Computed values

[hybrid DFT (HSE06)] ordered Mg0.5Cd0.5Se [R3m]: calculated electronic band gap = 2.31 eV
[DFT (r2SCAN)] ZrYO3 (001) surface [C2]: surface energy γ = 1.18 J m-2
[hybrid DFT (HSE06)] Ta2Sm2O7Cl2 [C2/m] (remark: 4f levels left out): calculated smallest valence-to-conduction band separation at the same k-point = 4.72 eV, calculated band gap with SOC = 4.60 eV, calculated min. direct gap (incl. SOC) = 4.64 eV
[DD-r2SCANH] MgAl2SiC3 [Pmn21]: calculated electronic band gap = 3.10 eV
[PBEsol + SOC] SrBi3 [Pm-3m]: transition temperature T_c calculated with μ* set to 0.10 = 4.6 K, transition temperature T_c calculated with μ* set to 0.16 = 3.2 K
[r2SCAN+rVV10 shifted to the HSE06 gap] Cs3SbS4 (cesium thioantimonate(V)) [Pnma]: refractive index n (λ → ∞) = 1.97, ion-clamped dielectric constant = 3.87, n at 589 nm = 2.04, birefringence Δn at long wavelengths = 0.014, refractive-index anisotropy at 589 nm = 0.019, Abbe number (ν_d) = 17
[WC] Li3Ag5 [P4/mmm]: DOS within ~0.2 eV of E_F = 0.337 states/eV per atom
[DFT (r2SCAN)] Ca2InAlS5 [Cmc21]: highest infrared-active longitudinal optical mode frequency = 525 1/cm
[DFT (r2SCAN)] Cr2Na3P3S12 [P21/c]: number of electrons in occupied 3d states per Cr atom = 4.7, band center ε_3d − E_VBM of occupied Cr states = -1.81 eV, number of electrons in occupied 3p states per P atom = 2.8, number of electrons in occupied 3p states per S atom = 4.6, band center ε_3p − E_VBM of occupied S states = -2.44 eV
[DFT (r2SCAN)] Zn15Au2Zr2 [R-3m]: interband imaginary permittivity ε″ at 3 eV = 26, interband imaginary permittivity ε″ at 5 eV = 6.7
[r2SCAN + SOC] HfZnPN [R-3m], holes (remark: The undoped crystal's own electrons and holes change the coefficient by 10 μV/K or more up to 10¹⁹ per cm³ at 600 K and up to 10²⁰ at 900 K, and the second set's often at heavier doping and lower temperature too. Those values hang on the gap, and on giving electrons and holes the same relaxation time. r2SCAN usually makes a gap too narrow. HSE06 gives these bands a gap of 0.78 eV): 600 K Seebeck coefficient when doped to 1e+18 carriers per cubic centimeter = 159 uV/K, 600 K Seebeck coefficient when doped to 1e+19 carriers per cubic centimeter = 312 uV/K, 600 K Seebeck coefficient when doped to 1e+20 carriers per cubic centimeter = 174 uV/K, 600 K Seebeck coefficient when doped to 1e+21 carriers per cubic centimeter = 38 uV/K
[BLYP+D3(BJ)] BiAsSe3 [R3m], under an applied pressure of 1 GPa (remark: without LO-TO splitting): top zone-centre optical mode = 219 1/cm
[hybrid DFT (HSE06)] BiInPd [Cmcm]: calculated band gap with SOC = 0.00 eV
[DFT (r2SCAN)] Ga4AuPd3Y2 [P-4m2]: Bader partial charge averaged over Y sites = 1.80 e, Bader partial charge averaged over Pd sites = -1.08 e, Bader partial charge averaged over Au sites = -0.99 e, Bader partial charge averaged over Ga sites = 0.16 e
[DFT (PBEsol)] NbK3S4 [I-43m]: m_h* (harmonic average over directions) = 1.243 m_0
[r2SCAN with HSE06 band edges] LiAsF6 (lithium hexafluoroarsenate(V)) [R-3], Ge dopant on an As site (remark: further charges may be stable): acceptor ionization energy (-1/0) = 3.94 eV, E_CBM - E(-1/0) = 4.43 eV